First-principles data

Q: What does r2SCAN give for Sr3Cu4Al2 [C2/m, #12]?
A: The volume is 22.8 Å³/atom.

Q: What does r2SCAN+rVV10 give for BaPt2B2C [I4/mmm]?
A: The volume is 14.1 Å³/atom.